DFT results

With r2SCAN, we obtain for Ni7As (Fm-3m) a unit cell volume of 347.8 Å³ and a number of formula units Z of 4.
With MACE-MPA-0+D3(BJ) (machine-learned potential), we obtain for BST50 (P4/mmm, tetragonal) a unit cell volume of 124.4 Å³ and a number of atoms in the cell of 10.